Zr5TaSb2 (I4/mcm) was studied in r2SCAN, where its EFG V_zz (Ta) equals 9.08 ×10²¹ V/m², its η_Q(Ta) equals 0.00, its absolute value of the nuclear quadrupole coupling constant of tantalum equals 696 MHz, its highest-frequency Ta NQR line equals 149 MHz, its EFG V_zz (Sb) equals 13.0 ×10²¹ V/m² and its η_Q(Sb) equals 0.97.
Ba3GdInS6 (R-3c) was studied in r²SCAN+rVV10, where its EFG V_zz (S) equals 4.74 ×10²¹ V/m², its η_Q(S) equals 0.17, its absolute value of the nuclear quadrupole coupling constant of sulfur equals 7.95 MHz and its highest-frequency S NQR line equals 3.99 MHz.
Within r²SCAN+rVV10, C24H30N4NiO2 (P-1) is found to have an EFG V_zz (Ni) of -16.3 ×10²¹ V/m², a η_Q(Ni) of 0.53, an absolute value of the nuclear quadrupole coupling constant of nickel of 63.8 MHz, a highest-frequency Ni NQR line of 33.3 MHz, an EFG V_zz (O) of 10.8 ×10²¹ V/m² and a η_Q(O) of 0.80.
Within r²SCAN+U, FeGaIrO6 (P-31c) is found to have an EFG V_zz (O) of 6.46 ×10²¹ V/m², a η_Q(O) of 0.87, an absolute value of the nuclear quadrupole coupling constant of oxygen of 4.00 MHz and a highest-frequency O NQR line of 1.08 MHz.
Ba4Zn3Ga (Pmm2) was studied in r2SCAN, where its EFG V_zz (Ga) equals 5.47 ×10²¹ V/m², its η_Q(Ga) equals 0.76, its absolute value of the nuclear quadrupole coupling constant of gallium equals 22.6 MHz and its highest-frequency Ga NQR line equals 12.3 MHz.
BaCeCuS4 (P21/m) was studied in r2SCAN, where its EFG V_zz (Ba) equals 7.06 ×10²¹ V/m², its η_Q(Ba) equals 0.17, its absolute value of the nuclear quadrupole coupling constant of barium equals 40.3 MHz, its highest-frequency Ba NQR line equals 20.2 MHz, its EFG V_zz (Cu) equals -4.45 ×10²¹ V/m² and its η_Q(Cu) equals 0.83.
LaAl5 (P6/mmm) was studied in r2SCAN, where its EFG V_zz (La) equals 3.86 ×10²¹ V/m², its η_Q(La) equals 0.00, its absolute value of the nuclear quadrupole coupling constant of lanthanum equals 19.2 MHz and its highest-frequency La NQR line equals 4.12 MHz.
Within r2SCAN, ordered In1.5Al0.5O3 (R-3) is found to have an EFG V_zz (In) of -5.26 ×10²¹ V/m², a η_Q(In) of 0.49, an absolute value of the nuclear quadrupole coupling constant of indium of 98.2 MHz and a highest-frequency In NQR line of 16.0 MHz.
Within r2SCAN, Dy2Zn(SO4)2(TeO3)2 (P-1) is found to have an EFG V_zz (Zn) of -4.86 ×10²¹ V/m², a η_Q(Zn) of 0.73, an absolute value of the nuclear quadrupole coupling constant of zinc of 14.3 MHz, a highest-frequency Zn NQR line of 3.97 MHz, an EFG V_zz (Te) of -49.3 ×10²¹ V/m² and a η_Q(Te) of 0.15.
Within r2SCAN, Ca2TaIr4Ge3 (P-4m2) is found to have an EFG V_zz (Ca) of -0.31 ×10²¹ V/m², a η_Q(Ca) of 0.71, an absolute value of the nuclear quadrupole coupling constant of calcium of 0.304 MHz, a highest-frequency Ca NQR line of 0.062 MHz and a η_Q(Ta) of 0.00.
Within r²SCAN+U, CaYMn2O6 (Pmn21) is found to have an EFG V_zz (Ca) of -2.15 ×10²¹ V/m², a η_Q(Ca) of 0.34, an absolute value of the nuclear quadrupole coupling constant of calcium of 2.12 MHz, a highest-frequency Ca NQR line of 0.450 MHz, an EFG V_zz (Y) of -6.53 ×10²¹ V/m² and a η_Q(Y) of 0.08.
MnMoS4 (manganese tetrathiomolybdate) (P-6m2) was studied in r²SCAN+rVV10, where its EFG V_zz (Mn) equals 2.39 ×10²¹ V/m², its η_Q(Mn) equals 0.54, its absolute value of the nuclear quadrupole coupling constant of manganese equals 19.1 MHz, its highest-frequency Mn NQR line equals 5.45 MHz, its EFG V_zz (Mo) equals -7.88 ×10²¹ V/m² and its η_Q(Mo) equals 0.07.
Within r²SCAN+U, ZnCrAsO6 (P42nm) is found to have an EFG V_zz (Zn) of -3.41 ×10²¹ V/m², a η_Q(Zn) of 0.18, an absolute value of the nuclear quadrupole coupling constant of zinc of 10.1 MHz, a highest-frequency Zn NQR line of 3.00 MHz, an EFG V_zz (Cr) of 5.27 ×10²¹ V/m² and a η_Q(Cr) of 0.34.
lautite (CuAsS) was studied in r2SCAN, where its EFG V_zz (Cu) equals 3.99 ×10²¹ V/m², its η_Q(Cu) equals 0.41, its absolute value of the nuclear quadrupole coupling constant of copper equals 21.2 MHz, its highest-frequency Cu NQR line equals 10.9 MHz, its EFG V_zz (As) equals -17.0 ×10²¹ V/m² and its η_Q(As) equals 0.57.
CdIn2Se4 (cadmium indium selenide) (P-42m) was studied in r²SCAN+rVV10, where its EFG V_zz (Se) equals -15.9 ×10²¹ V/m² and its η_Q(Se) equals 0.55.
ordered Zr0.5Ti0.5As0.5P0.5 (P-6m2) was studied in r2SCAN, where its EFG V_zz (Zr) equals -2.40 ×10²¹ V/m², its η_Q(Zr) equals 0.00, its absolute value of the nuclear quadrupole coupling constant of zirconium equals 10.2 MHz, its highest-frequency Zr NQR line equals 3.06 MHz, its EFG V_zz (Ti) equals -1.80 ×10²¹ V/m² and its η_Q(Ti) equals 0.00.
NiAsSe (Pca21) was studied in r2SCAN, where its EFG V_zz (Ni) equals -1.51 ×10²¹ V/m², its η_Q(Ni) equals 0.28, its absolute value of the nuclear quadrupole coupling constant of nickel equals 5.91 MHz, its highest-frequency Ni NQR line equals 2.99 MHz, its EFG V_zz (As) equals 18.4 ×10²¹ V/m² and its η_Q(As) equals 0.09.
Sr4InSnN2 (Amm2) was studied in r²SCAN+rVV10, where its EFG V_zz (In) equals 8.34 ×10²¹ V/m², its η_Q(In) equals 0.01, its absolute value of the nuclear quadrupole coupling constant of indium equals 156 MHz, its highest-frequency In NQR line equals 26.0 MHz, its EFG V_zz (Sn) equals 17.2 ×10²¹ V/m² and its η_Q(Sn) equals 0.17.
Within r2SCAN, Co2B (dicobalt boride) (Pnma) is found to have an EFG V_zz (B) of 0.36 ×10²¹ V/m², a η_Q(B) of 0.89, an absolute value of the nuclear quadrupole coupling constant of boron of 0.350 MHz and a highest-frequency B NQR line of 0.197 MHz.
RbSrMoF6 (Imma) was studied in r²SCAN+U, where its EFG V_zz (Rb) equals -2.60 ×10²¹ V/m², its η_Q(Rb) equals 0.93, its absolute value of the nuclear quadrupole coupling constant of rubidium equals 8.39 MHz, its highest-frequency Rb NQR line equals 4.76 MHz, its EFG V_zz (Sr) equals 8.17 ×10²¹ V/m² and its η_Q(Sr) equals 0.89.
AcCuS2 (P21/c) was studied in r2SCAN, where its EFG V_zz (Cu) equals 9.29 ×10²¹ V/m², its η_Q(Cu) equals 0.14, its absolute value of the nuclear quadrupole coupling constant of copper equals 49.4 MHz, its highest-frequency Cu NQR line equals 24.8 MHz, its EFG V_zz (Ac) equals -16.9 ×10²¹ V/m² and its η_Q(Ac) equals 0.43.
Within r²SCAN+rVV10, C12H16N2NiO8 (P-1) is found to have an EFG V_zz (N) of -7.10 ×10²¹ V/m², a η_Q(N) of 0.24, an absolute value of the nuclear quadrupole coupling constant of nitrogen of 3.51 MHz, a highest-frequency N NQR line of 2.85 MHz, an EFG V_zz (Ni) of -4.80 ×10²¹ V/m² and a η_Q(Ni) of 0.32.
Within r2SCAN, AcIO4 (P21/c) is found to have an EFG V_zz (Ac) of 28.1 ×10²¹ V/m², a η_Q(Ac) of 0.99, an EFG V_zz (I) of -47.3 ×10²¹ V/m², a η_Q(I) of 0.19, an absolute value of the nuclear quadrupole coupling constant of iodine of 786 MHz and a highest-frequency I NQR line of 234 MHz.
C7H5Br2NS (P21/c) was studied in r²SCAN+rVV10, where its EFG V_zz (N) equals -6.53 ×10²¹ V/m², its η_Q(N) equals 0.46, its absolute value of the nuclear quadrupole coupling constant of nitrogen equals 3.23 MHz, its highest-frequency N NQR line equals 2.79 MHz, its EFG V_zz (S) equals -18.2 ×10²¹ V/m² and its η_Q(S) equals 0.74.
K2CeI4Br2 (C2/m) was studied in r²SCAN+rVV10, where its EFG V_zz (I) equals 8.62 ×10²¹ V/m², its η_Q(I) equals 0.72, its absolute value of the nuclear quadrupole coupling constant of iodine equals 143 MHz, its highest-frequency I NQR line equals 39.7 MHz, its EFG V_zz (Br) equals 4.94 ×10²¹ V/m² and its η_Q(Br) equals 0.24.
Mn2TiS4 (C2/m) was studied in r2SCAN, where its EFG V_zz (Mn) equals -1.17 ×10²¹ V/m², its η_Q(Mn) equals 0.27, its absolute value of the nuclear quadrupole coupling constant of manganese equals 9.31 MHz, its highest-frequency Mn NQR line equals 2.75 MHz, its EFG V_zz (Ti) equals -2.85 ×10²¹ V/m² and its η_Q(Ti) equals 0.27.
Within r²SCAN+rVV10, C18H22NiO14 (P-1) is found to have an EFG V_zz (Ni) of 2.31 ×10²¹ V/m², a η_Q(Ni) of 0.74, an absolute value of the nuclear quadrupole coupling constant of nickel of 9.06 MHz and a highest-frequency Ni NQR line of 4.92 MHz.
Within r2SCAN, Ba2In4GaAl3 (P-4m2) is found to have an EFG V_zz (Ba) of 3.18 ×10²¹ V/m², a η_Q(Ba) of 0.23, an absolute value of the nuclear quadrupole coupling constant of barium of 18.1 MHz, a highest-frequency Ba NQR line of 9.15 MHz, an EFG V_zz (Ga) of -6.32 ×10²¹ V/m² and a η_Q(Ga) of 0.00.
Ti2NbC2 (C2/c) was studied in r2SCAN, where its EFG V_zz (Nb) equals -8.98 ×10²¹ V/m², its η_Q(Nb) equals 0.50, its absolute value of the nuclear quadrupole coupling constant of niobium equals 69.5 MHz, its highest-frequency Nb NQR line equals 11.4 MHz, its EFG V_zz (C) equals 0.28 ×10²¹ V/m² and its η_Q(C) equals 0.87.
Within r²SCAN+rVV10, SrRuGe (P4/nmm) is found to have an EFG V_zz (Sr) of -2.47 ×10²¹ V/m², a η_Q(Sr) of 0.00, an absolute value of the nuclear quadrupole coupling constant of strontium of 18.2 MHz, a highest-frequency Sr NQR line of 3.03 MHz, an EFG V_zz (Ru) of 7.54 ×10²¹ V/m² and a η_Q(Ru) of 0.00.
Y5GeAs4 (I4/m) was studied in r2SCAN, where its EFG V_zz (Ge) equals 1.79 ×10²¹ V/m², its η_Q(Ge) equals 0.00, its absolute value of the nuclear quadrupole coupling constant of germanium equals 8.47 MHz, its highest-frequency Ge NQR line equals 1.41 MHz, its EFG V_zz (As) equals -0.56 ×10²¹ V/m² and its η_Q(As) equals 0.88.
Within r2SCAN, Y2GeS5 (P21/c) is found to have an EFG V_zz (Ge) of 6.59 ×10²¹ V/m², a η_Q(Ge) of 0.98, an absolute value of the nuclear quadrupole coupling constant of germanium of 31.2 MHz and a highest-frequency Ge NQR line of 4.78 MHz.